Q: What does PBEsol+U+SOC give for SrFe2O6 [P-31m] (remark: other calculations of this phase find no net moment)?
A: The net magnetic moment is 6.00 μB/formula unit.